Ba8Sb3P in Amm2 was studied in DFT-LDA (remark: doubtful: it includes the strain energy of another functional's geometry), where its ΔH_mix relative to Ba2Sb (I4/mmm) and Ba2P (I4/mmm) equals 15.52 meV atom⁻¹.